Simulation summary

Q: What does DFT (r2SCAN) give for AlCo5 (P-62m, #189)?
A: The elastic constant (C11) is 317 GPa, the elastic constant (C12) is 191 GPa, the elastic constant (C13) is 107 GPa, the elastic constant (C33) is 381 GPa and the elastic constant (C44) is 73.4 GPa.

Q: What does DFT (r2SCAN) give for CuY2Si3 (Imm2, #44)?
A: The bulk modulus is 106 GPa.

Task: estimate the r2SCAN + spin-orbit coupling result for conduction electrons in Ir3ScB4 (P63/m, #176) (remark: The undoped crystal's own electrons and holes change the coefficient by 10 μV/K or more up to 10²¹ per cm³ at 300 K, up to 10²¹ at 600 K and up to 10²¹ at 900 K, and the second set's often at heavier doping and lower temperature too. Those values, of which some even have their sign reversed, hang on the overlap, and on giving electrons and holes the same relaxation time. r2SCAN can close a real gap. HSE06 gives these bands no gap).
Answer: Seebeck coefficient at 600 K (doping 1e+18 per cm³) 26 μV/K, Seebeck coefficient at 600 K (doping 1e+19 per cm³) 26 μV/K, Seebeck coefficient at 600 K (doping 1e+20 per cm³) 24 μV/K and Seebeck coefficient at 600 K (doping 1e+21 per cm³) -12 μV/K

Q: What does CAM-B3LYP give for LaTaO4 (Cmc21) (+1% uniaxial strain along [010])?
A: The calculated band gap is 8.1 eV.